Simulation summary

Task: estimate the r2SCAN result for orthorhombic SrO3 (space group Aea2, #41).
Answer: density 3.95 g/cm³, energy above competing phases 71 meV/atom and cohesive energy 4.09 eV/atom

Task: estimate the r2SCAN+U result for trigonal Ni2In2O5 (space group P-3m1, #164).
Answer: density 6.68 g/cm³ and energy above competing phases 205 meV/atom

Q: What does r2SCAN+rVV10 give for amorphous Ta58Bi19Ti16Ba7 oxide (remark: a learned potential made the glass)?
A: The density is 7.305 g/cm³, the Young's modulus is 78.9 GPa, the mean coordination of the cations is 5.90, the mean bond length is 2.122 Å and the formation energy is -2.86 eV/atom.

Q: What does r2SCAN+rVV10 give for amorphous Si–Te–S (8 at.% Si, 52 at.% Te and 40 at.% S) (remark: a learned potential made the glass)?
A: The density is 4.30 g/cm³.